Computed values

* CdTiTeO₆ (P312): GW (G₀W₀@PBEsol) calculated minimum vertical band gap 4.403 eV
* AuAl3In2Se8 (P-4): HSE12 calculated minimum vertical band gap 1.988 eV, median ħω of optical transitions 6.468 eV